Calculated properties

r2SCAN+rVV10 predicts that ScAgTe2 (space group P3m1, #156) has a unit cell volume (4 atoms) of 115.4 Å³ and a volume per atom of 28.85 Å³.

r2SCAN+D3(BJ) gives Ga2AlLi3O6 (space group Cm, #8) a unit-cell volume (Z = 2) of 247.7 Å³.

r2SCAN+rVV10 predicts that Li2HfI6 (space group P-31m) has a unit-cell volume of 305.2 Å³ and a number of formula units Z of 1.

r2SCAN predicts that YSn3Te4 (space group Pm-3m) has a conventional cell volume (8 atoms) of 255.4 Å³.

MACE-MPA-0+D3(BJ) (machine-learned potential) gives elemental sulfur (space group P3121, #152) (remark: doubtful: it relaxed to a cell whose proportions differ from the given one's by over 8%) a conventional cell volume of 81.12 Å³ and a number of atoms in the cell of 3.

rev-vdW-DF2 predicts that BiNaTe2 (space group R-3m, #166) has a unit cell volume (hexagonal axes) of 403.6 Å³, a number of atoms in the cell of 12 and a volume per atom of 33.63 Å³.

r2SCAN predicts that Ga4AlInPAs5 (space group Cm, #8) has a unit cell volume of 557.9 Å³ and a number of atoms in the cell of 24.

PBE gives AlAg (space group P-6m2, #187) a volume of the conventional unit cell (2 atoms) of 33.90 Å³.

PET-OMat-S (machine-learned potential) predicts that antiperovskite Sc3InC (space group Pm-3m) has a volume of the conventional unit cell (Z = 1) of 94.59 Å³ and a volume per atom of 18.92 Å³.

PBE gives Pb5SnSi2 (space group Cm, #8) a unit cell volume (Z = 2) of 576.8 Å³ and a volume per atom of 36.05 Å³.

HSE06 predicts that PbLi2Se3 (space group Imm2, #44) has a cell volume of 318.2 Å³ and a number of atoms in the cell of 12.

r2SCAN predicts that CuCaN (space group I4/mmm, #139) has a unit cell volume of 386.2 Å³ and a number of atoms in the cell of 24.